rev-vdW-DF2 predicts that Bi1 Ge2 In1 Te5 (P-3m1) has a unit cell volume (Z = 2) of 547.1 Å³.

PBE gives K (Fm-3m) a unit cell volume (4 atoms) of 294.8 Å³.

r2SCAN predicts that alpha-FeSi2 has a unit cell volume (3 atoms) of 36.75 Å³.

r2SCAN+rVV10 gives Y2Zr2O2N2I3F (P21/m) a unit cell volume of 504.7 Å³ and a number of formula units Z of 2.

r2SCAN predicts that Li2 O6 Ti3 (C2/m) has a unit cell volume of 219.1 Å³ and a number of formula units Z of 2.

BEEF-vdW gives NaCl-type SnSb a unit cell volume (8 atoms) of 244.0 Å³.

PBEsol predicts that Nb4 Ta5 (Fmmm) has a unit cell volume (Z = 4) of 633.9 Å³.

HSE06 predicts that Cs2K2BeAs2 (R-3m) has a unit cell volume (hexagonal axes) of 829.7 Å³ and a number of atoms in the cell of 21.

PBEsol gives As2 Cs2 Hg1 Na2 (R-3m) a unit cell volume (hexagonal axes) of 780.1 Å³ and a number of atoms in the cell of 21.

SevenNet-l3i5 (machine-learned potential) gives Pb3 S2 Se1 (P4/mmm) a unit cell volume of 337.2 Å³ and a number of formula units Z of 2.

SG4 gives Ga2 Mn1 V1 (F-43m) a unit cell volume (Z = 4) of 202.8 Å³ and a volume per atom of 12.67 Å³.

PBE gives Cu2 Mg1 Se2 (P-4m2) a unit cell volume (5 atoms) of 101.3 Å³.